| Crystal | Space group | System | Functional | Result |
|---|---|---|---|---|
| ordered Ta0.75Nb0.25 | Cmcm | strained +3.38% in shear between [001] and [100] | PBEsol+DMFT | electronic heat capacity coefficient γ 3.631 mJ/(mol K²) |
| ZrOsAs | P-62m | - | r²SCAN | energy above hull 171 meV/atom; cohesive energy 6.28 eV/atom; states at Fermi level 0.70 per eV per atom; unenhanced Sommerfeld coefficient 4.95 mJ/(mol K²); density 11.93 g/cm³; formation energy with spin-orbit coupling -0.704 eV/atom |